{"formula": "Ti2NbCN2", "sg": "P-3m1", "xc": "isotropic Eliashberg theory in r2SCAN", "isotropic Eliashberg T_c [K]": 5.5}
{"formula": "ordered Ta0.25Nb0.75C", "sg": "Pm-3m", "xc": "isotropic Eliashberg theory in r2SCAN", "isotropic Eliashberg T_c [K]": 15.1}
{"formula": "Hf3Ti2TaN6", "sg": "Cm", "xc": "isotropic Eliashberg theory in PBEsol", "remark": "relaxed again into space group C2/m", "isotropic Eliashberg T_c [K]": 16.1}
{"formula": "Ni3Ga5Ge", "sg": "P3m1", "case": "spin-orbit: if heavy", "xc": "isotropic Eliashberg theory in r2SCAN", "isotropic Eliashberg T_c [K]": 0.3}
{"formula": "Hf5Ga2C3", "sg": "R-3m", "xc": "isotropic Eliashberg theory in r2SCAN", "isotropic Eliashberg T_c [K]": 0.0}
{"formula": "CrB-type VB", "sg": "Cmcm", "case": "spin-orbit: if heavy", "xc": "isotropic Eliashberg theory in r2SCAN", "isotropic Eliashberg T_c [K]": 0.0}
{"formula": "Hf2SnC MAX phase", "sg": "P63/mmc", "xc": "isotropic Eliashberg theory in r2SCAN", "isotropic Eliashberg T_c [K]": 0.4}
{"formula": "PdAl2", "sg": "Fm-3m", "xc": "isotropic Eliashberg theory in r2SCAN", "isotropic Eliashberg T_c [K]": 0.4}